* CaLaPdZn (space group F$\bar{4}$3m), on the lattice of CaLaPdAu: DFT (PBEsol) average DOS within approximately ±0.2 eV of the Fermi level 0.698 states/eV per atom, mean Fermi velocity ⟨v$_{F}$⟩ 4.622 10⁵ m/s, direction-averaged Drude plasma frequency 4.486 eV, direction-averaged ρλ 12.60 10⁻¹⁶ Ω m²
* Rb$_{2}$SiSe$_{2}$S (space group C2/m): r2SCAN+rVV10 shifted to the HSE06 gap refractive index for 589 nm light polarised parallel to the b-axis 1.92, RI at 589 nm (60° from the c axis) 2.06, refractive index at 589 nm in a direction 25° from the a axis 2.10
* CaAu (space group Pnma): r2SCAN meta-GGA rigidity modulus 21.9 GPa, tensile modulus 57.9 GPa, Poisson's ratio ν 0.32, density 7.84 g cm⁻³, bulk modulus of elasticity 53.0 GPa, universal anisotropy factor A$_{U}$ 0.45
* KB6 (space group Pm-3m): r2SCAN meta-GGA rigidity modulus 113 GPa, tensile modulus 267 GPa, Poisson's ratio ν 0.18, density 2.31 g cm⁻³, bulk modulus of elasticity 139 GPa, universal anisotropy factor A$_{U}$ 0.55; vs experiment: density 2.28 g/cm³ (cubic)
* CdZnTeSe (space group R3m): HSE06 + spin-orbit coupling intrinsic a-axis conductivity per unit relaxation time (σ$_{a}$/τ) at T = 900 K 0.00065 ×10¹⁸ per Ω m s, relaxation-time-normalized electrical conductivity of the undoped crystal parallel to the c axis at 900 K 0.00060 ×10¹⁸ per Ω m s
* C$_{6}$H$_{9}$BrN$_{2}$O$_{6}$P$_{2}$ (space group P$\bar{1}$): r2SCAN+rVV10 conduction-band effective mass along a 3.5 m_e
* SrCaMgP$_{2}$ (space group Cmc2$_{1}$): HSE06 + spin-orbit coupling intrinsic a-axis conductivity per unit relaxation time (σ$_{a}$/τ) at T = 900 K 0.00014 ×10¹⁸ per Ω m s, intrinsic σ/τ along b at 900 K 3.8e-05 ×10¹⁸ per Ω m s, relaxation-time-normalized electrical conductivity of the undoped crystal parallel to the c axis at 900 K 8.8e-05 ×10¹⁸ per Ω m s
* Mn (space group Pm$\bar{3}$n): PBEsol+DMFT long-time d-shell moment in the paramagnet (maximum over sites) 0.603 μB, largest instantaneous d-shell magnetic moment 2.091 μB, quasiparticle mass enhancement 1.740
* PdPtFeTe$_{6}$ (space group P312): MS-B86bl (remark: doubtful: it includes the strain energy of another functional's geometry) E$_{f}$ -0.3 eV/atom
* NiP$_{2}$Se$_{7}$ (space group P$\bar{1}$): r2SCAN+rVV10 magnetic moment per atom 0.0 μB/atom
* HfFeSb (space group F-43m): r2SCAN meta-GGA maximum magnetic moment on an individual atom 1.52 μB, magnetization 0.20 T, abs(P(E$_{F}$)) 100 %, energy advantage of parallel spin alignment over the best alternative arrangement 23 meV per magnetic atom
* In$_{6}$Ga (space group C2/m), neutral vacancy on the gallium sublattice (V$_{Ga}$), 28-atom cell: DFT (PBEsol) average outward displacement of the defect's nearest neighbors -0.056 Å, largest displacement magnitude among host-lattice atoms 0.093 Å
* LaRhPN (space group P4/nmm): r2SCAN meta-GGA N(E$_{F}$) 0.42 per eV per atom
* Li$_{3}$NbO$_{4}$ (space group P2/c), vacancy on the niobium sublattice (V$_{Nb}$): r2SCAN with HSE06 band edges (remark: further charges may be stable) E$_{ZPL}$ (hole capture, initial charge -4) 3.06 eV, lattice reorganization energy λ (h⁺ capture, initial q = -4) 2.10 eV, ⟨ħω⟩ (h⁺ capture, initial q = -4) 16 meV, lower bound on the Huang–Rhys factor S for hole capture in charge state -4 129.7, classical hole capture barrier (q = -4) 0.11 eV, emission peak energy for radiative hole capture in charge state -4 0.96 eV
* InF$_{3}$ (space group R$\bar{3}$c), +1.5% biaxial strain in the (0001) plane: PBE0@PBE computed smallest valence-to-conduction band gap at the same k-point 7.077 eV; vs experiment: unstrained InF3 (R-3c): band gap 8.2 eV
* ordered In$_{0.2}$Ga$_{0.8}$N (space group Imm2), neutral hydrogen at an interstitial site (H$_{i}$), 30-atom cell, from the pure elements: r2SCAN+D4 (remark: doubtful: it includes the strain energy of another functional's geometry) formation enthalpy 2.4 eV